{"compound": "tetragonal V2Ru3Ga", "space_group": "P4/mmm, #123", "method": "r²SCAN", "lightness (L*)": 84, "CIELAB a*": -2, "b* coordinate in CIELAB colour space": 0.00, "C*": 2}
{"compound": "Sr3Pt4Ga4", "space_group": "I-43m", "method": "r²SCAN", "lightness (L*)": 73, "CIELAB a*": 3, "b* coordinate in CIELAB colour space": 11, "C*": 12}
{"compound": "orthorhombic LaPdCu2", "space_group": "Cmcm, #63", "method": "r²SCAN", "lightness (L*)": 77, "CIELAB a*": 4, "b* coordinate in CIELAB colour space": 1, "C*": 4}
{"compound": "SrIr12B6", "space_group": "R-3m", "method": "r²SCAN", "lightness (L*)": 79, "CIELAB a*": 1, "b* coordinate in CIELAB colour space": 0.00, "C*": 1}
{"compound": "rhombohedral Ga2Ti5N3", "space_group": "R-3m, #166", "method": "r²SCAN", "lightness (L*)": 79, "CIELAB a*": 0.00, "b* coordinate in CIELAB colour space": 2, "C*": 2}
{"compound": "rhombohedral Zr4RhIr2", "space_group": "R-3m, #166", "method": "r²SCAN", "lightness (L*)": 73, "CIELAB a*": 5, "b* coordinate in CIELAB colour space": 6, "C*": 7}
{"compound": "tetragonal Mg2Rh5ZnP2", "space_group": "P4/mbm, #127", "method": "r²SCAN", "lightness (L*)": 78, "CIELAB a*": 0.00, "b* coordinate in CIELAB colour space": 5, "C*": 5}
{"compound": "LaOsSi3", "space_group": "I4mm", "method": "r²SCAN", "lightness (L*)": 79, "CIELAB a*": -1, "b* coordinate in CIELAB colour space": 4, "C*": 5}